crystal	space group	case	functional	result
AlBN2	Cm	(0 1 0) facet, 6.8-Å-thick slab	optB88-vdW	surface ionization energy 4.9 eV
NaReO4	Cmcm	-	DFT (r2SCAN)	bulk modulus 21 GPa